Computed values

| compound | symmetry | case | theory | remark | result |
|---|---|---|---|---|---|
| GaNi$_{2}$Si$_{3}$ | C222$_{1}$, No. 20 | - | DFT (r2SCAN) | metallic, and in good metals electrons carry most of the heat | Pugh ratio (K/G) 1.63; longitudinal wave speed c$_{L}$ 7.19 km/s; transverse wave speed c$_{T}$ 4.17 km/s; mean acoustic wave velocity 4.63 km/s; Debye temperature θ$_{D}$ 586 K; minimum lattice thermal conductivity 1.6 W/(m K) |
| Ba2MgPd4Sb3 | P-4m2 | 121Sb Mössbauer spectrum | DFT (r2SCAN) | - | average isomer shift relative to InSb 1.20 mm/s |
| PdNb$_{3}$ | Pm$\bar{3}$n, No. 223 | - | DFT (r2SCAN) | - | heat of formation -0.2 eV/atom |
| BaCO$_{3}$(001) with a BeO(10$\bar{1}$0) overlayer, fit 3 | - | - | r2SCAN+rVV10 with HSE06 band edges | - | E$_{v}$(film) - E$_{v}$(substrate) -1.60 eV; E$_{c}$(film) - E$_{c}$(substrate) 1.73 eV |
| Tm$_{2}$GeTe (10$\bar{1}$4) | R$\bar{3}$m, No. 166 | - | DFT (r2SCAN) | on (10−14), next to Ge and Tm | energy barrier for N$_{2}$ dissociation from the molecularly adsorbed state (r²SCAN) 0.53 eV; energy of dissociatively adsorbed N$_{2}$ with adjacent fragments, using the r²SCAN functional -1.20 eV |
| Sr3Pd2Au | Cmmm | - | DFT (r2SCAN) | - | PDOS(E$_{F}$) of strontium 4d orbitals per eV per atom of Sr 0.43; PDOS(E$_{F}$) of palladium 4d orbitals per eV per atom of Pd 0.060; PDOS(E$_{F}$) of gold 5d orbitals per eV per atom of Au 0.028 |
| Cu$_{15}$Pd$_{2}$Ba$_{2}$ | R$\bar{3}$m, No. 166 | - | DFT (r2SCAN) | - | interband ε$_{2}$ at 3 eV 12; interband ε$_{2}$ at 5 eV 4.3 |
| HfLi$_{2}$I$_{6}$ | P$\bar{3}$1m, No. 162 | - | r2SCAN+D3(BJ) | - | lowest q = 0 optical phonon frequency ν$_{opt}$ (minus sign if imaginary) 48.98 1/cm |
| Zr$_{3}$TiC$_{2}$Pb$_{2}$ | P3m1, No. 156 | - | hybrid DFT (HSE06) | - | heat of formation -0.8 eV/atom |
| GaRhTiMg | F$\bar{4}$3m, No. 216 | - | DFT (r2SCAN) | - | mean Bader effective charge Q$_{B}$ of Mg 1.56 e; mean Bader effective charge Q$_{B}$ of Ti 1.16 e; mean Bader effective charge Q$_{B}$ of Rh -2.07 e; mean Bader effective charge Q$_{B}$ of Ga -0.64 e |
| Al$_{3}$CoTi$_{4}$ | Cm, No. 8 | (001) in-plane biaxial strain of +0.5% | DFT (r2SCAN) | - | d$_{max}$ from Al to its first coordination shell 3.229 Å; ε$_{zz}$ (z normal to the (001) plane) -0.507 % |
| MoCaSr$_{2}$O$_{6}$ | Fm$\bar{3}$m, No. 225 | electron transport | r2SCAN + SOC | - | S (300 K, doping 1e+18 cm⁻³) -626 uV/K; S (300 K, doping 1e+19 cm⁻³) -428 uV/K; S (300 K, doping 1e+20 cm⁻³) -236 uV/K; S (300 K, doping 1e+21 cm⁻³) -86 uV/K |
| NbP(101)/ZrSiO$_{4}$(100) interface | - | - | r2SCAN+rVV10 with HSE06 band edges | this method failed a lab check: a barrier's change between two metals on one substrate | electron injection barrier 1.88 eV; hole injection barrier 4.61 eV |
| NiSb$_{2}$(101) grown on MgSb$_{2}$O$_{6}$(100) | - | - | r2SCAN+rVV10 | - | shortest nearest-neighbor distance across the interface 2.00 Å; dipole potential step across the interface -1.49 eV |
| InBiBa$_{2}$Se$_{5}$ | Cmc2$_{1}$, No. 36 | H interstitial | r2SCAN+rVV10 with HSE06 band edges | - | (+/-) level relative to the valence band maximum 1.39 eV; (+/-) level's depth below the conduction band minimum 0.39 eV |
| BaVNiP2 | I-4m2 | - | DFT (PBEsol) | - | net magnetization 0.2 μ_B/atom |
| KSi$_{2}$N$_{3}$ | Cmc2$_{1}$, No. 36 | temperature: 600 K | DFT (r2SCAN) | - | size of cubic forces relative to harmonic forces in per cent for classical thermal motion 16; four-phonon percentage of the total scattering rate of heat-carrying phonons 7; tunnelling contribution as a percentage of thermal conductivity 2 |
| Bi$_{2}$Ca$_{4}$Te | I$\bar{4}$2d, No. 122 | - | r2SCAN + SOC | The undoped crystal's own electrons and holes change the coefficient by 10 μV/K or more up to 10¹⁸ per cm³ at 900 K, and the second set's often at heavier doping and lower temperature too. Those values hang on the gap, and on giving electrons and holes the same relaxation time. r2SCAN usually makes a gap too narrow. HSE06 gives these bands a gap of 1.19 eV | thermoelectric power of the undoped crystal at 600 K 583 uV/K; thermoelectric power of the undoped crystal at 900 K 408 uV/K |
| P-3m1 Ti2O(01-11) on P-4m2 Si3Ge(210) [diamond structure (310)] | - | - | r2SCAN+rVV10 with HSE06 band edges | this method failed a lab check: a barrier's change between two metals on one substrate | electron injection barrier 0.46 eV; hole injection barrier 0.37 eV |
| BiInAg (001) | Immm, No. 71 | 5.9 Å thin film | HISS | - | calculated band gap 0.0 eV |
| GdLa$_{3}$O$_{4}$Cl$_{4}$ | Pmm2, No. 25 | - | hybrid DFT (HSE06) | - | calculated smallest direct band-gap energy E$_{g}$,dir 5.75 eV |
| Rh$_{4}$InY$_{3}$O$_{12}$ | Pm, No. 6 | - | DFT (r2SCAN) | - | net magnetization 0.0 μ_B/atom |
| NpNa$_{2}$RbO$_{5}$ | Immm, No. 71 | - | DFT (r2SCAN) | - | heat of formation -2.4 eV/atom |
| Mn3Fe2Ti(PO4)6 | P1 | - | r2SCAN+U | - | rigidity modulus 55.9 GPa; elastic modulus 147 GPa; Poisson's ratio ν 0.32; volumetric mass density 3.43 g/cm^3; hydrostatic bulk modulus 131 GPa; universal elastic anisotropy index 0.20 |